Computed values

According to DFT-r2SCAN, orthorhombic MgCuAsO₄ (Cmcm) has a conventional cell volume of 307.7 Å³ and a number of formula units Z of 4. At the r2SCAN+rVV10 level, orthorhombic NbCuFr₂S₄ (Fddd) shows a conventional cell volume (64 atoms) of 1981 Å³. At the r2SCAN-L level, Nb3Al (P4/mmm) shows a conventional cell volume of 69.91 Å³ and a number of formula units Z of 1. According to DFT-PBE, cubic Co₂Nb₃Si (Fd3̄m) has a conventional cell volume (96 atoms) of 1400 Å³ and a volume per atom of 14.58 Å³.